Simulation summary

Cr2ScYO8 (F222) / r²SCAN+U / heat capacity at constant volume (50 K) 31 J/(mol K) / heat capacity at constant volume (100 K) 100 J/(mol K) / heat capacity at constant volume (200 K) 184 J/(mol K) / heat capacity at constant volume (298 K) 224 J/(mol K) / heat capacity at constant volume (600 K) 274 J/(mol K) / heat capacity at constant volume (1000 K) 289 J/(mol K)
Hf5MoCo4 (P4/mmm), +1.5% shear strain between [100] and [001] / PBEsol+DMFT / coefficient of the T-linear term in the electronic heat capacity 42.80 mJ/(mol K²)
Ir3Ru(110) surface (P4/mmm), 3.8 Å film / PBEsol+DMFT / coefficient of the T-linear term in the electronic heat capacity 19.856 mJ/(mol K²)
a-Si0.6B0.21Al0.19O1.8 / r²SCAN+rVV10 (remark: a learned potential made the glass; the cells have voids) / vibrational entropy at 300 K 1.67 k_B per atom / zero-point energy per atom 107 meV/atom
NbPtGe (P-6m2) / PBEsol+DMFT / coefficient of the T-linear term in the electronic heat capacity 5.709 mJ/(mol K²)
Ca2(O2)F2 (P63/mmc) / a learned potential, harmonic, on a structure that the potential relaxed and DFT didn't / upper-to-lower edge frequency ratio of the lowest phonon band gap (machine-learning potential, 1 if no gap) 1.89 / ZPE (MLIP) 52.7 meV/atom / MLIP vibrational entropy S_vib at 298 K 139.2 J/(mol K)
TiF (R-3m), -1% biaxial strain in the (0001) plane / PBEsol+DMFT / coefficient of the T-linear term in the electronic heat capacity 2.084 mJ/(mol K²)
In4Co4BiSb3 (P-43m), +1% uniaxial strain along [110] / PBEsol+DMFT / coefficient of the T-linear term in the electronic heat capacity 16.60 mJ/(mol K²)